DFT results

Calculations on hexagonal AlFe₃Zr₂ (space group P6₃/mmc, No. 194) with PBEsol yield a unit cell volume of 172.2 Å³ and a number of atoms in the cell of 12.
With r²SCAN, we obtain for tetragonal Al₅Ga₄Pu₃ (space group P4/mmm, No. 123) a volume of the conventional unit cell (Z = 1) of 231.6 Å³.
With r2SCAN+U, we obtain for romanechite-type Mn₅Na₂O₁₀ a unit cell volume of 379.8 Å³ and a number of atoms in the cell of 34.
With r²SCAN, we obtain for cubic AlW₃ (space group Pm3̄n, No. 223) a cell volume V of 123.3 Å³ and a number of atoms in the cell of 8.
With PET-OMAD-S (machine-learned potential), we obtain for monoclinic Cd₆SSe₂Te₃ (space group Cm, No. 8) a volume of the conventional unit cell of 730.9 Å³, a number of atoms in the cell of 24 and a volume per atom of 30.45 Å³.
With HSE06, we obtain for InAl4AsP4 (space group Imm2) a volume of the unit cell of 436.5 Å³ and a number of atoms in the cell of 20.
Calculations on dry ice (CO₂) with vdW-DF-cx yield a unit cell volume of 167.7 Å³ and a number of formula units Z of 4.
Calculations on cubic ZnSe with PBEsol+D3(BJ) yield a volume of the unit cell of 173.4 Å³, a number of atoms in the cell of 8 and a volume per atom of 21.68 Å³.